DFT results

CaMgO2 (Pmmn) by DFT-HSE06 => calculated E_g 5.95 eV
Zr3SSe5 (P3m1), pressure: 1 GPa by evGW@r2SCAN => calculated E_g^dir 1.842 eV
BeGeN2 (Pna2_1), Ge(i) by DFT-HSE06 => trap level E_t − E_v (+4/+2) 2.88 eV, trap depth E_c − E_t (+4/+2) 2.15 eV, trap level E_t − E_v (+2/0) 3.05 eV, trap depth E_c − E_t (+2/0) 1.98 eV, trap level E_t − E_v (0/-1) 3.62 eV, trap depth E_c − E_t (0/-1) 1.41 eV
MgPdSn3 (C2/m) by DFT-r2SCAN => density of states at the Fermi level with spin-orbit coupling 0.32 per eV per atom
ordered MoTe0.5Se1.5 (P3m1) by r2SCAN+rVV10 and r2SCAN => Froehlich coupling parameter of the electron polaron 0.059, electron polaron binding energy 1.8 meV, conduction-band polaron mass 0.76 m_e, Fröhlich coupling constant α for holes 0.068, polaron binding energy for holes 2.1 meV, polaron mass for holes 1.2 m_e
half-Heusler VCoGe by rMS-RPBEl => mean atomic volume 13.7 A^3/atom
Y2RuPd (P4/mmm) by DFT-r2SCAN => modulus of rigidity (G) 45 GPa, Young's modulus 119 GPa
CaMg2VF8 (Cmmm) by r2SCAN+U => mass-specific isochoric heat capacity at 298 K 0.855 kJ/(kg K)
ScZr2Sb2 (P4/mbm) by DFT-r2SCAN => interband part of Im ε(ω) at a photon energy of 0.5 eV 34, interband part of Im ε(ω) at a photon energy of 0.75 eV 37, interband part of Im ε(ω) at a photon energy of 1 eV 34, interband part of Im ε(ω) at a photon energy of 1.25 eV 28, interband part of Im ε(ω) at a photon energy of 1.5 eV 25, interband part of Im ε(ω) at a photon energy of 2 eV 19
Bi2Mg6O9 (Aem2) by r2SCAN+U => density 5.94 g/cc
Ti3Rh2 (P4/mmm) by DFT-r2SCAN => first-step gravimetric H2 capacity 0.58 %
KCaBe2(BO3)2F (P-31c), mobile holes (h⁺) by HSE06 + spin-orbit coupling => thermoelectric power at 300 K and a carrier density of 1e+18 cm⁻³ 755 μV/K, thermoelectric power at 300 K and a carrier density of 1e+19 cm⁻³ 557 μV/K, thermoelectric power at 300 K and a carrier density of 1e+20 cm⁻³ 358 μV/K, thermoelectric power at 300 K and a carrier density of 1e+21 cm⁻³ 158 μV/K